First-principles data

SevenNet-0 (machine-learned potential) predicts that Ag3BiSe4 in Pmm2 has a volume of the conventional unit cell (8 atoms) of 234.5 Å³ and a volume per atom of 29.32 Å³.